r²SCAN+rVV10 gives La2CoZnTe [P4/mmm, no. 123] a net magnetic moment μ of 0.0 Bohr magnetons per atom.
r2SCAN predicts that BaCa2Ag2 [P2_1/m, no. 11] has a volume of 34 Å³/atom.
r²SCAN with HSE06 band edges gives P on Al's site in InAlP2 [P-4m2] (in the growth that favours it most) a formation energy (EF = Eg/2) of 1.93 eV.
HSE06+SOC predicts that SbS [P-3m1, no. 164] has a thermoelectric power of the undoped crystal at 300 K with density-of-states scattering of -151 μV K⁻¹, a thermoelectric power of the undoped crystal at 600 K with density-of-states scattering of -103 μV K⁻¹ and a thermoelectric power of the undoped crystal at 900 K with density-of-states scattering of -77 μV K⁻¹.
r2SCAN predicts that IrSn2 [Cmce, no. 64] has a reflectivity at 450 nm of 45 %, a reflectivity at 550 nm of 40 %, a reflectivity at 633 nm of 41 % and a reflectivity at 650 nm of 42 %.
r²SCAN+rVV10 with HSE06 band edges predicts that R-3m RbHoS2(11-20) on I4/mmm Sr2TiO4(001) (remark: 4f levels left out) has an Ev(film) - Ev(substrate) of 1.25 eV and an Ec(film) - Ec(substrate) of 0.87 eV.
r2SCAN gives CaBi2O4 [C2/c, no. 15] a conduction-band density-of-states effective mass of 1.1 m₀, a conduction-band effective DOS at 300 K of 3e+19 per cm³, an energy distance from the lowest conduction band to the next of 0.01 eV, a mh of 6.8 m₀, a hole density-of-states effective mass of 5.5 m₀ and a Nv at 300 K of 3.3e+20 per cm³.
r²SCAN+rVV10 predicts that amorphous Bi63Nb25Al12 oxide (remark: a learned potential made the glass; this method failed its lab check; its conductivities tend to be low) has a kAF (T = 100 K) of 0.285 W m⁻¹ K⁻¹, a kAF (T = 150 K) of 0.382 W m⁻¹ K⁻¹, a kAF (T = 200 K) of 0.454 W m⁻¹ K⁻¹, a kAF (T = 250 K) of 0.505 W m⁻¹ K⁻¹, a kAF (T = 400 K) of 0.587 W m⁻¹ K⁻¹ and a kAF (T = 500 K) of 0.613 W m⁻¹ K⁻¹.